Simulation summary

When LaVO4 [P2_1/c] is calculated with revPBE (remark: the highest of several in any direction), the LO phonon at Γ is 892 cm⁻¹.

We ran r2SCAN + spin-orbit coupling on hole carriers in Sr3W2O9 [C2/c] and found that its Seebeck coefficient at 300 K (doping 1e+18 per cm³) is 725 μV/K, its Seebeck coefficient at 300 K (doping 1e+19 per cm³) is 527 μV/K, its Seebeck coefficient at 300 K (doping 1e+20 per cm³) is 329 μV/K and its Seebeck coefficient at 300 K (doping 1e+21 per cm³) is 134 μV/K.

We ran r2SCAN+rVV10 on the (100) surface of InNHCl [P2_1/c] and found that its surface semilocal ionisation energy is 6.66 eV and its surface semilocal electron affinity is 3.76 eV.

When HoCo3B2 [P6/mmm] is calculated with r2SCAN, the vibrational free energy (50 K) is 57 meV/atom, the vibrational free energy (100 K) is 56 meV/atom, the vibrational free energy (200 K) is 45 meV/atom, the vibrational free energy (298 K) is 27 meV/atom, the vibrational free energy (600 K) is -68 meV/atom and the vibrational free energy (1000 K) is -250 meV/atom.

We ran r2SCAN on Y9Ga5S21 [R3] and found that its energy above hull is 28 meV/atom, its cohesive energy is 5.05 eV/atom and its density is 4.07 g/cm³.

We ran r2SCAN+rVV10 on Sb(0001) [R-3m] deposited on ZnSiN2(010) [Pna2_1] (remark: this method failed a lab check: work of separation) and found that its work of separation is 0.573 J/m².

When Pd3Au2AgPb2 [Amm2] is calculated with HSE06, the calculated band gap is 0.0 eV.

We ran r2SCAN on the (001) surface of MnAsS [Pmn2_1] (terminated by As over Mn) and found that its work function is 4.6 eV.

We ran HSE06 with r2SCAN's spin-orbit shift on a vertical ZrSeS/WTe2 heterostructure of monolayers (remark: unreliable, as it has next to no gap) and found that its calculated lower sheet's gap is 1.139 eV and its calculated upper sheet's gap is 1.376 eV.

When Tm on Al's site in AlN [Fm-3m] is calculated with r2SCAN with HSE06 band edges (remark: 4f levels left out), the transition level above valence band (0/-1) is 5.83 eV and the transition level below conduction band (0/-1) is 0.23 eV.

When Cs2UMo3O12 [P2/c] is calculated with r2SCAN+U, the effective density of valence states at 300 K is 6.7e+19 per cm³, the distance to the next valence band of its spin is 0.18 eV and the distance to the valence top of the other spin is 0.39 eV.

When MnP-type PdSi [Pnma] (-3.6% biaxial strain in the (100) plane) is calculated with HSE06, the lowest optical phonon at the zone centre (negative if imaginary) is 97.57 cm⁻¹.

We ran HSE06+D3(BJ) on NaTaOCl4 [C2] and found that its calculated smallest direct gap is 4.150 eV.

We ran r2SCAN on a neutral Sn vacancy defect in V3Sn [Pm-3n] (Sn-rich) (remark: ends as V on Sn's site beside a vacancy of V) and found that its defect formation energy is 3.6 eV.

We ran Boltzmann equation in PET-OMat, on a structure that the potential relaxed and DFT didn't on Cd2Mn3O8 [C2/m] (temperature: 300) (remark: without scattering by spins) and found that its mean lattice thermal conductivity at 300 K by the Boltzmann equation in a learned potential is 7.63 W/(m K), its lattice thermal conductivity in its best direction at 300 K by the Boltzmann equation in a learned potential is 9.30 W/(m K), its lattice thermal conductivity in its worst direction at 300 K by the Boltzmann equation in a learned potential is 5.27 W/(m K), its ratio of the best direction's lattice thermal conductivity to the worst's at 300 K by the Boltzmann equation in a learned potential is 1.76, its mean lattice thermal conductivity with one isotope of each element at 300 K by the Boltzmann equation in a learned potential is 7.71 W/(m K) and its lattice thermal conductivity along a at 300 K by the Boltzmann equation in a learned potential is 5.93 W/(m K).

We ran r2SCAN+rVV10 on Ba3SbAs [P2_1/c] and found that its elastic constant (C46) is 2.1 GPa.

When antiperovskite Ca3SnO [Pm-3m] is calculated with optPBE-vdW, the lowest optical phonon at the zone centre (negative if imaginary) is 110.3 cm⁻¹.

We ran HSE06 on ordered Cd0.75Zn0.25S0.75Te0.25 [Pm] (+0.5% (010) biaxial strain) and found that its lowest optical phonon at the zone centre (negative if imaginary) is 45.09 cm⁻¹.

We ran r2SCAN on Ti2V2Al [C2/m] and found that its nearest neighbours (V–V) is 2.60 Å, its nearest neighbours (Ti–V) is 2.63 Å and its nearest neighbours (V–Al) is 2.74 Å.

When ordered ZrS0.8Se1.2 [C2/m] is calculated with rev-vdW-DF2 (remark: doubtful), the mean electron mass is 0.50 electron masses.

We ran r2SCAN on Sc3HfAu4 [R-3m] and found that its mean Bader basin volume (Sc) is 11.0 Å³, its mean Bader basin volume (Hf) is 14.0 Å³ and its mean Bader basin volume (Au) is 27.1 Å³.

When Hf3NbGa2N2 [P3m1] is calculated with r2SCAN, the density of states within about 0.2 eV of the Fermi level is 0.422 states/eV per atom.

When trigonal Te is calculated with r2SCAN+rVV10 and r2SCAN (remark: signs depend on the cell's orientation), the piezoelectric stress coefficient (e11) is -1.06 C/m² and the piezoelectric stress coefficient (e14) is -0.29 C/m².

When Ba2Cu2IrO6 [R-3m] is calculated with r2SCAN, the net moment is 0.0 μB per atom.